{"compound": "a-Al50N50 (at.%)", "system": "Te replacing Al, mean over sites", "method": "HSE06", "remark": "this method missed its lab check in oxides; a learned potential made the glass", "vertical charge transition level above the VBM, charge +3 to +2 [eV]": 1.93, "unrelaxed charge transition level, energy below E_CBM, +3 → +2 in the +3 geometry [eV]": 1.59, "vertical charge transition level above the VBM, charge +2 to +1 [eV]": 1.34, "unrelaxed charge transition level, energy below E_CBM, +2 → +1 in the +2 geometry [eV]": 2.16, "vertical charge transition level above the VBM, charge 0 to +1 [eV]": 1.07, "unrelaxed charge transition level, energy below E_CBM, 0 → +1 in the 0 geometry [eV]": 2.45}
{"compound": "cation-ordered rock-salt trilithium niobate", "method": "r²SCAN", "Kurtz–Perry effective second-harmonic generation coefficient dKP [pm/V]": 0.55, "d_max for E(2ω) ∥ E(ω) [pm/V]": 0.75, "refractive index": 1.922, "Miller's rule coefficient Δ [pm/V]": 0.028}
{"compound": "Ni6GaAl", "space_group": "No. 123", "method": "r²SCAN", "maximum ρλ over the transport axes [×10⁻¹⁶ Ω m²]": 13.3, "current spin polarization [%]": 6}
{"compound": "Cs2Cu3ZrF12", "space_group": "No. 166", "method": "r2SCAN+U", "depth of the other spin channel's band edge below the valence band maximum [eV]": 0.04, "absolute difference between majority- and minority-spin CBM energies [eV]": 0.44}
{"compound": "CuRuBr6", "space_group": "No. 12", "system": "nanosheet, 1 layer", "method": "rVV10", "cleaving energy [J/m2]": 0.35}
{"compound": "Sr3LaAl3TaO12", "space_group": "No. 65", "method": "r²SCAN", "magnetisation μ0M [T]": 0.046, "spin polarisation at the Fermi level [%]": -72}
{"compound": "AgSc(SeO3)2", "space_group": "No. 62", "method": "r²SCAN", "2p-projected electron count per O site in the occupied bands": 4.9, "occupied O 2p band centre relative to the VBM [eV]": -2.89}
{"compound": "Ba2UO2(PO4)2", "space_group": "No. 2", "system": "(01-1)-oriented surface, top layer O, then 2 O", "method": "r²SCAN", "outward relaxation of surface O atoms relative to the slab center [Å]": 0.00}